Calculated properties

formula & space group & functional & result \\
\hline
Hg3AsSe4Br & P63mc & r²SCAN+rVV10 & closest As–Se contact distance 2.42 Å; closest Hg–Se contact distance 2.58 Å; closest Hg–Br contact distance 3.07 Å \\
USiO4 & I41/amd & r²SCAN+U & closest Si–O contact distance 1.64 Å; closest U–O contact distance 2.30 Å \\
Cu1 Fe1 Ni1 & Imm2, orthorhombic & r²SCAN & closest Fe–Cu contact distance 2.49 Å; closest Fe–Ni contact distance 2.50 Å \\
Cs1 S2 Sm1 & R$\bar{3}$m, rhombohedral & r²SCAN+rVV10 & closest Sm–S contact distance 2.82 Å; closest Cs–S contact distance 3.48 Å \\
Al1 Ba2 F9 Zn1 & Pnma, orthorhombic & r²SCAN & closest Al–F contact distance 1.77 Å; closest Zn–F contact distance 1.91 Å; closest Ba–F contact distance 2.61 Å \\
Ba3Zn2Ga9 & Immm & r²SCAN & closest Zn–Ga contact distance 2.65 Å; shortest Ga–Ga distance 2.69 Å; closest Ba–Ga contact distance 3.29 Å \\
Ru1 Se1 & P4/nmm, tetragonal & r²SCAN+rVV10 & closest Ru–Se contact distance 2.41 Å \\
N2 Si1 Sr1 & Pna2$_1$, orthorhombic & r²SCAN & closest Si–N contact distance 1.74 Å; closest Sr–N contact distance 2.52 Å \\